DFT results

triclinic Zr<sub>12</sub>Si<sub>8</sub>SeS<sub>3</sub> in P-1, (001) surface plane, slab: large by the study of adsorption in BEEF-vdW (on RPBE's structures) → σ<sub>BEEF</sub>-vdW(ΔE<sub>ads</sub>(O)) 0.32 eV